DFT results

r2SCAN+rVV10 predicts that a (101) slab of tetragonal Pd4Se (space group No. 114) has a γ_surf of 1.52 J m-2.
HSE06 + SOC predicts that holes in the valence band of monoclinic barium tellurate (space group No. 14) has a thermopower S with 1e+18 carriers/cm³ at 300 K of 629 μV/K, a thermopower S with 1e+19 carriers/cm³ at 300 K of 432 μV/K, a thermopower S with 1e+20 carriers/cm³ at 300 K of 248 μV/K and a thermopower S with 1e+21 carriers/cm³ at 300 K of 126 μV/K.
r2SCAN predicts that triclinic Mg3Mo2O11Se (space group No. 2) has a shortest Se–O distance of 1.65 Å, a shortest Mo–O distance of 1.72 Å and a shortest Mg–O distance of 2.01 Å.
r2SCAN predicts that Ti3Pd2In3 (space group Immm) has a total magnetic moment per atom of 0.00 μ_B/atom.
r2SCAN+U gives Ra2U2O7 (space group Fd-3m) a largest atomic magnetic moment of 0.93 Bohr magnetons, a spontaneous magnetization of 0.00 T and a ferromagnetic stabilization energy relative to the lowest competing magnetic order of -6 meV per magnetic atom.
r2SCAN+U and HSE06 predicts that CaLa2FeO6 (space group C2/m) has an electronic contribution to the dielectric constant of 4.91, a vibrational part of the static dielectric constant of 41.0, a refractive index (RI) of 2.21, a birefringence δ of 0.173, a below-bandgap Fresnel reflectance of 0.143 and a high-frequency polarizability α∞ of 18.1 Å³ per formula unit.
HSE06 predicts that triclinic SrCaNiP2O8 (space group No. 2) has a computed E_gap of 4.97 eV.
r2SCAN+U gives monoclinic Mn6O5F7 (space group No. 5) a stiffness coefficient c11 of 253 GPa, a stiffness coefficient c12 of 83.7 GPa, a stiffness coefficient c13 of 155 GPa, a stiffness coefficient c22 of 167 GPa, a stiffness coefficient c23 of 54.9 GPa and a stiffness coefficient c33 of 260 GPa.
PET-MAD-S 1.6 (machine-learned potential) gives NbTaMo4 (space group P3m1) a cell volume per atom of 16.4 A^3/atom.
r2SCAN+rVV10 gives monoclinic Bi8Al15RuAs8 (space group No. 5) a density of 5.40 g cm⁻³, a formation energy with respect to competing phases of 200 meV/atom and an E_coh per atom of 3.54 eV/atom.
r2SCAN+rVV10 shifted to the HSE06 gap gives orthorhombic UCeKS4 (space group No. 74) a refractive index in the long-wavelength limit of 2.04, an electronic contribution to the dielectric constant of 4.18, a real refractive index (589 nm) of 2.12, a birefringence Δn at long wavelengths of 0.087, a birefringence (λ = 589 nm) of 0.125 and an energy at which direct absorption first reaches 1 per micrometre of 2.56 eV.
r2SCAN gives orthorhombic Ta3BC2 (space group No. 63) a ΔEf of -0.75 eV/atom.
vdW-DF3-opt2 predicts that tetragonal Ir8Ru (space group No. 139) has a near-Fermi-level density of states (DOS, window half-width ≈ 0.2 eV) of 0.854 states/eV per atom.
B3LYP gives Cr7C3 (space group Pnma) a total magnetic moment per atom of 0.40 μ_B/atom.
HSEsol gives trigonal TlLiS (space group No. 156) ([0001], [1-100] shear strain component = +1.12%) (remark: doubtful: the k-points may have missed a band edge, or a crossing of bands) a computed E_gap of 1.83 eV.
r2SCAN+U gives triclinic V4CoCuO12 (space group No. 1) a stiffness coefficient c44 of 29.3 GPa, a stiffness coefficient c55 of 33.9 GPa, a stiffness coefficient c66 of 34.5 GPa, a stiffness coefficient c14 of 0.4 GPa, a stiffness coefficient c15 of 3.7 GPa and a stiffness coefficient c16 of 5.7 GPa.
r2SCAN gives tetragonal Zn2Ru2YC (space group No. 123) a real part of the dielectric function at 633 nm of 2.7 and an absorptive part ε2 of the complex permittivity for 633 nm light of 18.
r2SCAN + SOC predicts that ZnP2 (space group Pna21) has an undoped conductivity σ along lattice vector a divided by scattering time τ at 900 K of 0.00051 ×10¹⁸ per Ω m s, an intrinsic b-axis conductivity normalised by the relaxation time τ at 900 K of 0.00053 ×10¹⁸ per Ω m s and a σc/τ (undoped, 900 K) of 0.00064 ×10¹⁸ per Ω m s.
r2SCAN predicts that Ba2Zn4Ga3Si (space group P-4m2) has a CIELAB lightness L* of 77, a CIE a* of 2, a b* coordinate in CIELAB colour space of -1 and a colour coordinate C* (CIELAB) of 2.
r2SCAN gives monoclinic SnTiZr2O8 (space group No. 3) (remark: signs depend on the cell's orientation) a 63 component of the linear electro-optic tensor r of -0.34 pm/V and a 52 component of the linear electro-optic tensor r of 0.25 pm/V.
r2SCAN with HSE06's shift predicts that non-crystalline indium tin silicon gallium oxide (Sn/(In+Sn+Si+Ga) = 0.24, Si/(In+Sn+Si+Ga) = 0.14, Ga/(In+Sn+Si+Ga) = 0.11) (remark: a learned potential made the glass) has an optical constant n at 633 nm of 1.996.
r2SCAN + SOC gives electron transport in monoclinic lanthanum dititanate a maximum power factor per unit relaxation time (PF/τ) for Seebeck magnitudes ≥ 100 μV/K at 300 K of 4.9 ×10¹⁰ W/(m K² s).
LDA gives hexagonal PdCuMg4Ge2 (space group No. 187) a near-Fermi-level density of states (DOS, window half-width ≈ 0.2 eV) of 0.363 states/eV per atom.
r2SCAN predicts that tetragonal Ga2Y4O (space group No. 139) has an elastic shear modulus of 52 GPa and an elastic modulus (E) of 128 GPa.